First-principles data

CoMn2TiO6 in R3, rhombohedral, absolute temperature 300 K; r2SCAN+U; intragranular κ_lat along the a axis (grain size 100 nm) 5.8 W/m·K; grain-interior phonon thermal conductivity parallel to b at 100 nm grain size 5.8 W/m·K; κL along c in a single 100 nm grain 4.4 W/m·K
SrSc2O4 in Cmcm, orthorhombic, absolute temperature 600 K; r2SCAN; intragranular κ_lat along the a axis (grain size 100 nm) 4.9 W/m·K; grain-interior phonon thermal conductivity parallel to b at 100 nm grain size 2.7 W/m·K; κL along c in a single 100 nm grain 3.0 W/m·K